Calculated properties

r2SCAN gives YZr5N6 [C2/m] a magnetic moment of 0.00 μB per formula unit.
HSE06 predicts that Mg4CoNiO6 [C2/m] (remark: another spin order may be lower) has a magnetic moment of 5.00 μB per formula unit.
r2SCAN gives GdBiO2S [P3m1, #156] a magnetic moment of 0.00 μB per formula unit.
r2SCAN predicts that Cs4WS5 [P2_1/m, #11] has a magnetic moment of 0.00 μB per formula unit.
r2SCAN+rVV10 predicts that Cu2CdO2 [P-4c2] has a magnetic moment of 0.00 μB per formula unit.
r2SCAN predicts that Sr2OsO3 [Immm, #71] has a magnetic moment of 0.00 μB per formula unit.
PBE predicts that SbB3O6 [P1, #1] has a magnetic moment of 0.00 μB per formula unit.
PW91 predicts that ZnMn2Se4 [Fd-3m, #227] has a magnetic moment of 7.89 μB per formula unit.
r2SCAN predicts that ScRu2In [Fm-3m, #225] has a magnetic moment of 0.39 μB per formula unit.
r2SCAN+U predicts that KMn2O4 [P-1, #2] has a magnetic moment of 0.00 μB per formula unit.
HSE06+D3 gives In4AsP3 [P-43m] a magnetic moment of 0.00 μB per formula unit.
HSEsol predicts that TaVSn2S6TeSe [P3m1, #156] (remark: another spin order may be lower) has a magnetic moment of 1.51 μB per formula unit.
r2SCAN gives Hf5Zr3N2 [Ibam] (remark: the magnetic order is undecided) a magnetic moment of 0.4 μB per formula unit.
r2SCAN+U gives V2O3F3 [P1, #1] a magnetic moment of 0.00 μB per formula unit.
HSE06 gives BaMnFe4O8 [P-31m, #162] (remark: the magnetic order is undecided) a magnetic moment of 5.00 μB per formula unit.
r2SCAN gives CaAl2O4 [R-3m, #166] a magnetic moment of 0.00 μB per formula unit.
r2SCAN predicts that Ho2Ni2Al [Immm, #71] (remark: 4f moments left out) has a magnetic moment of 0.00 μB per formula unit.
r2SCAN predicts that Cr3Ir7 [C2/m, #12] (remark: other calculations of this phase find no net moment) has a magnetic moment of 5.36 μB per formula unit.
r2SCAN+rVV10 gives Ca2Sb2Te2S3 [P-3m1, #164] a magnetic moment of 0.00 μB per formula unit.
PBE predicts that BiSCl [Pnma, #62] has a magnetic moment of 0.00 μB per formula unit.
r2SCAN predicts that PmLuO3 [R3c, #161] (remark: 4f moments left out) has a magnetic moment of 0.00 μB per formula unit.
HSEsol gives Hg2Cd2ZnSe5 [I-4m2] a magnetic moment of 0.00 μB per formula unit.
r2SCAN gives PrCo2Ge2 [I4/mmm, #139] (remark: 4f moments left out) a magnetic moment of 0.00 μB per formula unit.
r2SCAN gives Ni4Pd [Immm, #71] a magnetic moment of 3.39 μB per formula unit.
r2SCAN+D3(BJ) predicts that TiRuO4 [Cmmm, #65] (remark: other calculations of this phase find no net moment) has a magnetic moment of 1.98 μB per formula unit.
r2SCAN gives PbCd2NpO6 [R3, #146] a magnetic moment of 0.00 μB per formula unit.
r2SCAN gives NaTl3 [P2/m, #10] a magnetic moment of 0.00 μB per formula unit.
r2SCAN gives Ag3SbF12 [P-1, #2] a magnetic moment of 0.00 μB per formula unit.
r2SCAN gives Dy3Ni6Ga2 [Im-3m, #229] (remark: 4f moments left out) a magnetic moment of 0.00 μB per formula unit.
r2SCAN gives Pd3Zn [Pm-3m, #221] a magnetic moment of 0.00 μB per formula unit.
HSE06 predicts that KCu9MgMnSb4S13 [C2, #5] (remark: the magnetic order is undecided) has a magnetic moment of 5.00 μB per formula unit.
r2SCAN gives Pt3Sn4 [P63/mmc] a magnetic moment of 0.00 μB per formula unit.